Simulation summary

| crystal | space group | theory | remark | result |
|---|---|---|---|---|
| bcc Ba | - | PET-MAD-S 1.6 (machine-learned potential) | - | unit cell volume (2 atoms) 125.9 Å³; volume per atom 62.97 Å³ |
| Ti2W | #65 | PBEsol | - | conventional cell volume 190.5 Å³; number of formula units Z 4 |
| AgCuNiSn | #6 | PET-OMat-S (machine-learned potential) | - | cell volume V (Z = 2) 124.2 Å³ |
| Ta5W | #65 | r2SCAN+SOC | - | conventional cell volume 211.6 Å³; number of formula units Z 2 |
| Cr | Im-3m | RPBE | - | cell volume V (2 atoms) 24.54 Å³; volume per atom 12.27 Å³ |
| Nb5Ni2 | I4/mmm | HSEsol | - | unit cell volume 216.1 Å³; number of formula units Z 2; volume per atom 15.43 Å³ |
| Ti | R-3m | r2SCAN | - | unit cell volume (hexagonal axes) 156.3 Å³; number of atoms in the cell 9 |
| Hf5TiIn6 | #71 | r2SCAN | - | conventional cell volume 503.8 Å³; number of formula units Z 2; volume per atom 20.99 Å³ |
| Pd2Cu2H | #123 | r2SCAN | - | volume of the conventional unit cell 55.85 Å³; number of atoms in the cell 5 |
| MgFe22B6 | #225 | r2SCAN | - | volume of the unit cell 1231 Å³; number of formula units Z 4 |
| W3O6(BO3)2 | #8 | r2SCAN | - | volume of the unit cell 929.6 Å³; number of formula units Z 4 |
| Hg4SSe3 | #8 | Stillinger-Weber (force field) | - | conventional cell volume 437.5 Å³; number of formula units Z 2 |
| Ca2AuP | #160 | PET-OMAD-S (machine-learned potential) | - | unit cell volume (hexagonal axes, 12 atoms) 309.6 Å³; volume per atom 25.80 Å³ |
| BeCu2SiS4 | #121 | PET-OMAD-S (machine-learned potential) | - | cell volume V 260.1 Å³; number of formula units Z 2 |
| NaSb | #14 | revPBE | - | unit cell volume 509.8 Å³; number of atoms in the cell 16 |
| SnSe | #186 | BEEF-vdW | doubtful: it relaxed to a cell whose proportions differ from the given one's by over 8% | unit cell volume 264.8 Å³; number of atoms in the cell 8; volume per atom 33.10 Å³ |
| Tl2Pd3Se4 | #69 | MACE-MPA-0 (machine-learned potential) | doubtful: it relaxed to a cell whose proportions differ from the given one's by over 8% | conventional cell volume (36 atoms) 955.5 Å³ |
| TaNbC2 | #123 | PBE | - | conventional cell volume 44.97 Å³; number of formula units Z 1; volume per atom 11.24 Å³ |
| wurtzite AlAs | #186 | PBE | - | unit cell volume (4 atoms) 94.16 Å³ |
| TiCrSe3 | #161 | PBE | - | unit-cell volume (hexagonal axes, Z = 6) 606.9 Å³; volume per atom 20.23 Å³ |
| CaBe2F6 | P2 | HSE06 | - | unit cell volume 103.3 Å³; number of formula units Z 1 |
| Rb2CaMgSb2 | P-4m2 | r2SCAN | - | unit cell volume 225.2 Å³; number of formula units Z 1; volume per atom 37.54 Å³ |
| Sr2AuZn | Amm2 | r2SCAN | - | unit cell volume 242.4 Å³; number of atoms in the cell 8 |
| MgVO3 | #63 | r2SCAN+U | - | conventional cell volume 277.8 Å³; number of formula units Z 4 |